DFT results

- BiSb7Te12 (001) (C2/m, No. 12): r2SCAN+D4 surface energy 0.13 J/m2
- CdZn2S3 (Cm), neutral Zn vacancy (site 4 of 4), 36-atom cell: r2SCAN mean outward shift of the defect site's first shell of neighbours 0.013 Å, largest shift of a host atom 0.248 Å
- La27Pt17Ge (011) (P1, No. 1): r2SCAN surface energy 0.82 J/m2
- AmO2F2 (R-3m, No. 166): r2SCAN+rVV10 energy above hull 90 meV/atom, cohesive energy 4.77 eV/atom, density 7.01 g/cm³, formation energy with spin-orbit coupling -2.843 eV/atom; vs measured: density = 6.6 g/cm³ (X-ray diffraction)
- Ca2NiCoSi4O12 (C2, No. 5), temperature: 300 K: r2SCAN+U median free path (heat carriers) 26 nm, median speed (heat carriers) 3.8 km/s, median lifetime (heat carriers) 5.9 ps
- Zr5Nb (Cmmm, No. 65): r2SCAN elastic constant (C44) 31.3 GPa, elastic constant (C55) 33.4 GPa, elastic constant (C66) 14.7 GPa
- amorphous (Al2O3)0.695(ZrO2)0.305: r2SCAN+rVV10 (remark: a learned potential made the glass; this method failed its lab check; its conductivities tend to be low) Allen-Feldman thermal conductivity (600 K) 1.67 W/(m K)
- Ca3PdSn5 (P-62m, No. 189): r2SCAN states at the Fermi level 0.37 per eV per atom
- VP2O7 (P21, No. 4): r2SCAN+U other spins edge below the valence band top 1.09 eV, other spins edge above the conduction band bottom 0.84 eV
- BeAl2O4 (100) (olivine type) covered by Rh (111): r2SCAN+rVV10 spacing 2.00 Å
- alpha-Ga4GeO8, temperature: 300: Boltzmann equation in PET-MAD, on a structure that the potential relaxed and DFT didn't share of the lattice thermal conductivity that is tunnelling between modes at 300 K by the Boltzmann equation in a learned potential 2.52 %, share of the heat-carrying phonons' scattering that is by four-phonon collisions at 300 K by the Boltzmann equation in a learned potential 4.7 %, free path beyond which half of the heat is carried at 300 K by the Boltzmann equation in a learned potential 50.0 nm, lattice thermal conductivity along a at 300 K by the Boltzmann equation in a learned potential 9.03 W/(m K), lattice thermal conductivity along b at 300 K by the Boltzmann equation in a learned potential 22.33 W/(m K), lattice thermal conductivity along c at 300 K by the Boltzmann equation in a learned potential 12.83 W/(m K)
- Mg4RhAu2Ag (11-20) (R-3m, No. 166), 6.8 Å thick layer: HSE06 calculated band gap 0.00 eV